IrMnYSi2 (space group I-4m2) by r²SCAN => energy above hull 0.0 meV/atom, cohesive energy 5.72 eV/atom, states at Fermi level 0.30 per eV per atom, unenhanced Sommerfeld coefficient 3.60 mJ/(mol K²), density 7.98 g/cm³, formation energy with spin-orbit coupling -0.951 eV/atom